Calculated properties

r2SCAN run on Al6ThLa [P-6m2] finished: volume of the unit cell = 173.3 Å³, number of formula units Z = 1
PET-MAD-S 1.6 (machine-learned potential) run on Pb3Ba [R-3m] finished: conventional cell volume (hexagonal axes) = 1235 Å³, number of formula units Z = 9
r2SCAN+rVV10 run on Hg2SiSe2S2 [C2] finished: cell volume V = 339.8 Å³, number of atoms in the cell = 14
HSE06+D3(BJ) run on VNbMo2Se8 [Pmm2] finished: unit cell volume (Z = 1) = 230.2 Å³
r2SCAN run on PtFe3 [Pm-3n] finished: unit-cell volume (Z = 2) = 105.4 Å³
r2SCAN+rVV10 run on PbHgCs2 [I-42m] finished: unit cell volume (32 atoms) = 1643 Å³
r2SCAN run on Mo2CeSi2C [P4/mmm] finished: cell volume V (Z = 1) = 95.34 Å³
r2SCAN run on Sc3CO2 [Cmcm] finished: cell volume V (Z = 4) = 285.8 Å³
r2SCAN+D3(BJ) run on CdCuSi [F-43m] finished: cell volume V (Z = 4) = 207.4 Å³
SevenNet-l3i5 (machine-learned potential) run on Ta2O5 [Pmmn] finished: volume of the conventional unit cell (Z = 2) = 198.3 Å³
SevenNet-l3i5 (machine-learned potential) run on Ni2ZrSi2 [I4/mmm] finished: unit-cell volume (10 atoms) = 138.1 Å³, volume per atom = 13.81 Å³
PBE run on Ni6Fe3TbP5 [P6_3/mmc] finished: volume of the conventional unit cell = 380.1 Å³, number of formula units Z = 2
r2SCAN run on Au2InSb [Amm2] finished: unit cell volume (8 atoms) = 175.4 Å³
rVV10 run on pyrite-type OsSe2 finished: unit cell volume (Z = 4) = 226.7 Å³, volume per atom = 18.89 Å³
PET-MAD-S 1.6 (machine-learned potential) run on Ti4P5 [I4/m] finished: conventional cell volume = 298.6 Å³, number of atoms in the cell = 18
r2SCAN run on ordered ZrSe0.5S0.5 [Imma] finished: unit cell volume = 310.9 Å³, number of atoms in the cell = 16
PBE run on Mo2VN3 [Pmn2_1] finished: conventional cell volume (Z = 2) = 115.1 Å³
MACE-MPA-0+D3(BJ) (machine-learned potential) run on YScInN3 [P3m1] finished: unit cell volume = 76.65 Å³, number of formula units Z = 1
r2SCAN run on Mo6WNb3 [P2_1/m] finished: volume of the unit cell = 325.6 Å³, number of formula units Z = 2
rVV10 run on WSnSSe3 [Pm] finished: cell volume (6 atoms) = 149.3 Å³
r2SCAN+rVV10 run on HfSn2O4 [P42/mbc] finished: volume of the unit cell (28 atoms) = 473.5 Å³
r2SCAN+rVV10 run on Sn4Zr5 [P6_3/mcm] finished: unit cell volume = 397.8 Å³, number of atoms in the cell = 18
TM run on Ta2NbAl5 [I4/mmm] finished: unit cell volume (16 atoms) = 256.7 Å³
r2SCAN run on Cd3MgTe4 [P-4m2] finished: cell volume V = 279.0 Å³, number of formula units Z = 1
PBE run on ordered Zn0.5Hg0.5S0.5Te0.5 [P3m1] finished: unit cell volume (4 atoms) = 112.8 Å³
PBE+D3(BJ) run on WN [I4/mmm] finished: unit-cell volume = 94.03 Å³, number of atoms in the cell = 8, volume per atom = 11.75 Å³
PBEsol run on B2 ScRu [Pm-3m] finished: unit-cell volume (2 atoms) = 31.76 Å³
r2SCAN run on MnTi3 [Fm-3m] finished: conventional cell volume (16 atoms) = 264.2 Å³
PBEsol run on PuGe3 [Pm-3m] (remark: not the ground state) finished: unit cell volume = 73.10 Å³, number of formula units Z = 1, volume per atom = 18.27 Å³
r2SCAN run on TlTiZrC [P-3m1] finished: cell volume (Z = 2) = 135.6 Å³
MACE-MPA-0 (machine-learned potential) run on BiInAu2Ni [P3m1] finished: unit cell volume (10 atoms) = 233.1 Å³, volume per atom = 23.31 Å³
r2SCAN run on SnCuYb [P6_3mc] finished: unit cell volume = 129.2 Å³, number of atoms in the cell = 6